Calculated properties

When maricite NaNiPO4 [Pnma] is calculated with r²SCAN+U (remark: without LO-TO splitting), the top zone-centre optical mode is 1129 cm^-1.
We ran DFT (r2SCAN) on KZn4P3 [R-3m, #166] (remark: has imaginary modes; without LO-TO splitting) and found that its top zone-centre optical mode is 328 cm^-1.
We ran DFT (r2SCAN) on SrSnSiO5 [C2/c] (remark: without LO-TO splitting) and found that its top zone-centre optical mode is 941 cm^-1.
We ran PET-OMAD-S (machine-learned potential) on PtPdAgZn [Pmmm, #47] (remark: without LO-TO splitting) and found that its top zone-centre optical mode is 220 cm^-1.
When W3O8 [Pbam] is calculated with r²SCAN+U (remark: without LO-TO splitting), the top zone-centre optical mode is 819 cm^-1.
We ran DFT (r2SCAN) on LaFeSi2 [Cmcm, #63] (remark: without LO-TO splitting) and found that its top zone-centre optical mode is 382 cm^-1.
When ZrIr2Zn [P4/mmm, #123] is calculated with vdW-DF3-opt1 (remark: without LO-TO splitting), the top zone-centre optical mode is 222 cm^-1.
We ran DFT (r2SCAN) on Heusler SmAg2In (remark: without LO-TO splitting) and found that its top zone-centre optical mode is 134 cm^-1.